Ni7VHf2 (P-1, No. 2)
functional: DFT (PBE)
cell volume V (Z = 2): 256.2 Å³

SnZrCa2O6 (P4/mmm, No. 123)
functional: WC
cell volume: 135.2 Å³
number of formula units Z: 1

Tl2GeO3 (P63/m, No. 176)
functional: DFT (r2SCAN)
unit-cell volume: 778.0 Å³
number of formula units Z: 6

ordered Si2.5Ge0.5P4 (Cc, No. 9)
functional: PET-MAD-S 1.6 (machine-learned potential)
cell volume (56 atoms): 1171 Å³

CuPtTa (Imm2, No. 44)
functional: DFT (r2SCAN)
unit cell volume (6 atoms): 88.74 Å³

CdKCO3F (P-6m2, No. 187)
functional: DFT (PBEsol)
unit cell volume: 96.39 Å³
number of atoms in the cell: 7
volume per atom: 13.77 Å³

spinel CdYb2S4
functional: optB86b-vdW
volume of the unit cell (Z = 8): 1368 Å³
volume per atom: 24.43 Å³

Pd3Nd2Sb4 (P21/m, No. 11)
functional: r2SCAN+rVV10
unit cell volume: 833.8 Å³
number of formula units Z: 4

ScPtZn3 (P21/m)
functional: DFT (r2SCAN)
unit cell volume (10 atoms): 158.6 Å³
volume per atom: 15.86 Å³

CuTiSi (Pnma, No. 62)
functional: DFT (r2SCAN)
cell volume V (Z = 4): 163.0 Å³

Pt2Pd3Ge2Sn3 (P3m1, No. 156)
functional: PET-OMat-S (machine-learned potential)
unit cell volume (Z = 1): 208.0 Å³
volume per atom: 20.80 Å³

PtCuAgS2 (P-4m2, No. 115)
functional: r2SCAN+rVV10
volume of the unit cell (80 atoms): 1402 Å³
volume per atom: 17.52 Å³

C30H16N9 (P-1, No. 2)
functional: rVV10
conventional cell volume (110 atoms): 1225 Å³

Hg4S2SeTe (P-4m2)
functional: PET-MAD-S 1.6 (machine-learned potential)
unit-cell volume: 233.8 Å³
number of formula units Z: 1

ZrWFe2 (P4/mmm)
functional: hybrid DFT (HSE06)
remark: doubtful
unit cell volume (Z = 1): 63.24 Å³
volume per atom: 15.81 Å³

TaZr2TiSi4 (Pmm2, No. 25)
functional: DFT (PBEsol)
unit cell volume: 129.8 Å³
number of atoms in the cell: 8
volume per atom: 16.23 Å³

Sn4S2SeTe (Pm, No. 6)
functional: DFT (LDA)
unit-cell volume: 205.8 Å³
number of formula units Z: 1
volume per atom: 25.73 Å³

In2O2ClBr (Pmm2, No. 25)
functional: HSE06+D3
conventional cell volume: 125.1 Å³
number of formula units Z: 1

NiAl4Si (P4/mmm)
functional: AM05
volume of the unit cell (6 atoms): 97.20 Å³

AlGa3SbAs3 (Pm, No. 6)
functional: PET-OMat-S (machine-learned potential)
unit cell volume: 201.7 Å³
number of atoms in the cell: 8

CO2 (Fm-3m, No. 225)
functional: DFT (LDA)
cell volume V (Z = 4): 83.99 Å³
volume per atom: 6.999 Å³

ordered In0.2Ga0.8P (Imm2, No. 44)
functional: DFT (r2SCAN)
cell volume (20 atoms): 425.3 Å³

B6O (R-3m, No. 166)
functional: DFT (LDA)
volume of the conventional unit cell (hexagonal axes): 298.2 Å³
number of atoms in the cell: 42
volume per atom: 7.100 Å³

VFeLiO4 (Cmcm, No. 63)
functional: PBE+U
unit cell volume (Z = 4): 322.6 Å³
volume per atom: 11.52 Å³

Ru2V5 (C2/m, No. 12)
functional: DFT (PBEsol)
cell volume V (14 atoms): 180.9 Å³

LaRu3Si2 (P6/mmm)
functional: DFT (PBEsol)
unit cell volume (6 atoms): 98.22 Å³

Pt2ZnSi2 (C2/m, No. 12)
functional: MACE-MPA-0 (machine-learned potential)
unit cell volume: 163.1 Å³
number of formula units Z: 2

RhRuFeGe (F-43m, No. 216)
functional: vdW-DF2
unit-cell volume (Z = 4): 236.4 Å³

CoPbNaH6 (F-43m, No. 216)
functional: optB88-vdW
unit-cell volume (36 atoms): 376.5 Å³

spinel Cr2HgO4
functional: DFT (r2SCAN)
unit cell volume (Z = 8): 655.8 Å³
volume per atom: 11.71 Å³

PuSi3 (Pm-3m)
functional: DFT (LDA)
remark: not the ground state
cell volume: 61.86 Å³
number of formula units Z: 1

BiTaK2O6 (Fm-3m, No. 225)
functional: DFT (r2SCAN)
cell volume V (40 atoms): 542.7 Å³